With r²SCAN, we obtain for AuIrO2 [P63/mmc] (remark: doubtful: two programs disagree under PBEsol) a directionally averaged hole effective mass (harmonic mean) of 2.509 m0.
With LDA, we obtain for triclinic C₁₂H₄F₄Br₂O₂ [No. 2] a directionally averaged hole effective mass (harmonic mean) of 2.436 m0.
With r2SCAN+D3(BJ)-ATM, we obtain for Mg4SnZnO6 [C2/m] a directionally averaged hole effective mass (harmonic mean) of 1.964 m0.
Calculations on monoclinic ordered RbInSe₀.₅S₁.₅ [No. 6] with HSE (remark: doubtful) yield a directionally averaged hole effective mass (harmonic mean) of 0.778 m0.
Calculations on monoclinic InSbF₆ [No. 12] (+1.5% axial strain in the [100] direction) with LDA yield a directionally averaged hole effective mass (harmonic mean) of 1.018 m0.
With r²SCAN, we obtain for rhombohedral ordered Na₀.₅Cs₀.₅SrCl₃ [No. 146] (remark: doubtful) a directionally averaged hole effective mass (harmonic mean) of 3.450 m0.
Calculations on rhombohedral mercury(II) cyanamide [No. 166] with MS-PBEl (remark: doubtful) yield a directionally averaged hole effective mass (harmonic mean) of 0.677 m0.
Calculations on rhombohedral barium zirconium sulfide [No. 167] with r2SCAN+D3(BJ)-ATM (remark: doubtful) yield a directionally averaged hole effective mass (harmonic mean) of 0.368 m0.
Calculations on triclinic C₁₁H₁₇NO₃ [No. 1] (-1.5% axial strain in the [001] direction) with r2SCAN+D3(BJ) (remark: doubtful) yield a directionally averaged hole effective mass (harmonic mean) of 4.435 m0.
With r²SCAN, we obtain for orthorhombic KTlCdSnSe₄ [No. 23] a directionally averaged hole effective mass (harmonic mean) of 1.232 m0, a Hill shear modulus of 13.75 GPa, an E_Hill of 34.95 GPa, a ν (Hill average) of 0.271 and a polycrystalline longitudinal sound velocity of 2.770 km/s.
Calculations on InAl2PSb2 [Imm2] with GGA-PBEsol yield a directionally averaged hole effective mass (harmonic mean) of 0.157 m0, a Hill shear modulus of 30.10 GPa, an E_Hill of 76.97 GPa, a ν (Hill average) of 0.279, a theoretical Vickers hardness (H_v, empirical model) of 4.545 GPa and a polycrystalline longitudinal sound velocity of 4.698 km/s.
With r²SCAN, we obtain for cubic Cs₆OTe₂ [No. 225] a directionally averaged hole effective mass (harmonic mean) of 0.665 m0.
With r²SCAN, we obtain for monoclinic BaNa₂GeSSe₃ [No. 8] (+1% equibiaxial strain in (001)) a directionally averaged hole effective mass (harmonic mean) of 1.077 m0, a strain energy of 0.730 meV per atom and an avg. in-plane stress (+ = tension) of 0.564 GPa.
Calculations on α-cadmium diphosphide (at a pressure of 1 GPa) with GGA-PBEsol yield a directionally averaged hole effective mass (harmonic mean) of 0.532 m0.
Calculations on RbLaO2 [P63/mmc] with r2SCAN+D4 yield a directionally averaged hole effective mass (harmonic mean) of 1.609 m0.
Calculations on trigonal cadmium mercury zinc sulfide (Cd₄HgZnS₆) [No. 156] with LDA yield a directionally averaged hole effective mass (harmonic mean) of 0.315 m0.
Calculations on cubic silver calcium cobalt hydride (AgCaCoH₆) [No. 216] with M11-L (remark: doubtful) yield a directionally averaged hole effective mass (harmonic mean) of 1.278 m0.
With GGA-PBEsol, we obtain for monoclinic MgGe₂O₅ [No. 15] (remark: doubtful) a directionally averaged hole effective mass (harmonic mean) of 2.938 m0.
With r²SCAN, we obtain for orthorhombic ordered RbO₂I₀.₂₅Cl₀.₇₅ [No. 44] a directionally averaged hole effective mass (harmonic mean) of 1.757 m0.
With AM05, we obtain for cubic silver vanadium telluride (Ag₃VTe₄) [No. 215] a directionally averaged hole effective mass (harmonic mean) of 0.440 m0, a Hill shear modulus of 9.11 GPa, an E_Hill of 23.83 GPa, an elastic constant C11 of 36.77 GPa and an elastic constant C12 of 12.58 GPa.
With r2SCAN+SOC, we obtain for tetragonal Rb₂MgBr₂Cl₂ [No. 139] (lattice parameters set to Cs₂MgBr₂Cl₂ values) (remark: doubtful) a directionally averaged hole effective mass (harmonic mean) of 3.264 m0.
Calculations on K2ScSbTe4 [P2/m] with mBEEF (remark: doubtful) yield a directionally averaged hole effective mass (harmonic mean) of 0.622 m0.
With GGA-PBEsol, we obtain for tetragonal sodium magnesium hydride (Na₂MgH₄) [No. 139] (remark: doubtful) a directionally averaged hole effective mass (harmonic mean) of 0.959 m0.
Calculations on rhombohedral sodium silver aluminum chloride (NaAg₂AlCl₆) [No. 146] (+2.4% equibiaxial strain in (10-10)) with AM05 yield a directionally averaged hole effective mass (harmonic mean) of 3.766 m0.